Calculated properties

At the r2SCAN level, Cl substituting for O (site 1 of 4) in Ba2Nb5O9 in P4/mmm (1 in 18) shows a D(E) averaged from about 0.4 eV below to about 0.4 eV above EF of 0.216 states/eV per atom. At the r2SCAN level, trigonal Mg2O in P-3m1, trigonal shows a mass density of 2.68 g/cm³, an energy relative to competing phases of 168 meV per atom, a cohesive energy of 3.90 eV per atom and a DOS(EF) of 0.17 per eV per atom. According to r2SCAN, orthorhombic Ti4BC2 in Cmcm, orthorhombic has a CIELAB lightness of 74, an a* coordinate in CIELAB color space of 2, a CIELAB b* of 3 and a chroma C* of 4. According to HSE06, interstitial gallium neighboring gallium-site aluminum in wurtzite GaN in P6_3mc, hexagonal (remark: the host may rearrange around Al_Ga–Ga_i(+1); shallow levels aren't counted) has a min. stable charge state of 1 e.